formula	symmetry	case	theory	remark	result
tetragonal Mg₂SeS	P4̄m2	-	r2SCAN	-	field gradient Vzz (S) -1.26 ×10²¹ V/m²; field gradient's asymmetry (S) 0.00; quadrupole coupling size (S) 2.11 MHz; highest NQR line (S) 1.06 MHz
cubic ScSeCl	F4̄3m	-	rSCAN	doubtful	electron effective mass 1.39 m_e
monolayer Bi₂Se₃ stacked on monolayer WSeS	-	-	HSE06 with r²SCAN's spin-orbit shift	-	calculated lower sheet's gap 1.90 eV; calculated upper sheet's gap 0.915 eV
trigonal Hf₄Ta₂InPbB₈	P3m1	-	r2SCAN	-	formation energy -0.68 eV/atom
Ti2TaMoC4	I-4m2	dilute Cu solute	r2SCAN	-	heat of solution of Cu 2.07 eV; heat of solution of Cu at saturation 2.07 eV; change of volume by one atom of Cu 9.0 Å³; excess of the heat at saturation over that from the element 0.00 eV
monoclinic niobium(V) oxytriiodide	C2/m	-	r²SCAN+D3(BJ)	-	volume 31.3 Å³/atom
rhombohedral La₂PtTe	R3m	-	r²SCAN+rVV10	-	electrons per atom (filled shells, Te 5s) 1.7; band centre from the Fermi level (filled shells, Te 5s) -11.41 eV; electrons per atom (filled shells, Te 5p) 4.5; band centre from the Fermi level (filled shells, Te 5p) -3.03 eV
LiTaWN4	P-1	-	r2SCAN	-	density 8.05 g/cm³; cohesive energy 6.08 eV/atom
HfZrAu4	P4/mmm	(100) surface, ending in ZrAu2 over HfAu2	r2SCAN	-	work function 4.12 eV
tetragonal ZrNiP₂	P4/nmm	-	r2SCAN	-	rms displacement along one axis at 298 K (Zr) 0.065 Å; rms displacement along one axis at 298 K (Ni) 0.072 Å; rms displacement along one axis at 298 K (P) 0.071 Å
rhombohedral NbSeSH	R3m	superlattice with a 1 + 1 repeat	HSE06+D3(BJ)	-	elastic constant C33 76.92 GPa; elastic constant C44 27.45 GPa; highest zone-centre vibration of the computed cell 1441 cm⁻¹; Poisson's ratio (Hill average) 0.209
FeRuSi2	P4/mmm	-	r2SCAN	-	field gradient Vzz (Si) 0.13 ×10²¹ V/m²; field gradient's asymmetry (Si) 0.47
CsLaTiS4	P21/m	-	r²SCAN+rVV10	-	mean Bader charge (Cs) 0.83 e; mean Bader charge (La) 1.95 e; mean Bader charge (Ti) 1.77 e; mean Bader charge (S) -1.14 e
RbAg3Cd(CN)6	P312	-	r2SCAN	-	electronic permittivity 2.80; ionic permittivity 2.02; refractive index 1.67; birefringence 0.052; reflectance below the gap 0.063; electronic polarisability 32.0 Å³ per formula unit
tetragonal La₂Ni₃PtGe₄	P4̄m2	-	r2SCAN	-	mean Bader charge (La) 1.55 e; mean Bader charge (Ni) -0.36 e; mean Bader charge (Pt) -1.08 e; mean Bader charge (Ge) -0.23 e
trigonal SrVAsO₆	P3̄1c	electron carriers	HSE06 + spin-orbit coupling	-	highest power factor over relaxation time (300 K) 9.9 ×10¹⁰ W/(m K² s); highest power factor over relaxation time (600 K) 17 ×10¹⁰ W/(m K² s); highest power factor over relaxation time (900 K) 22 ×10¹⁰ W/(m K² s)
tetragonal ZnIn₂SnAs₄	I4̄2m	-	SCAN	-	calculated band gap 0.00 eV
stannite Cu₂HgSnSe₄	I4̄2m	-	r2SCAN	-	states at Fermi level with spin-orbit coupling 0.003 per eV per atom
monoclinic Sr₃Mg₇Au₄	C2/m	-	r2SCAN	-	width of hyperbolic range 0.00 eV; mean interband ε2 from 800 to 2500 nm 47
monoclinic ScInY₂N₄	C2/m	-	vdW-DF-cx	-	hole mass (harmonic mean over directions) 0.655 m_e
orthorhombic hafnium(IV) oxide	Pca2₁	magnesium dopant on a hafnium site paired with a scandium dopant on a hafnium site	HSE06	the host may rearrange around Mg_Hf–Sc_Hf(+1); the host may rearrange around Mg_Hf(+1); the host may rearrange around Sc_Hf(+1)	binding energy (positive if they attract) (Fermi level at the host's own trapped hole's level) 0.50 eV
cubic AlCr₄S₈	F4̄3m	-	HSE06	-	calculated gap of one spin 2.36 eV
monoclinic Sc₂Te₂Se	Cc	-	HSE06	-	volume 28.2 Å³/atom
hexagonal Y₃InO	P6₃/mmc	-	r2SCAN	-	magnetisation 0.15 T; spin polarisation at Fermi level -29 %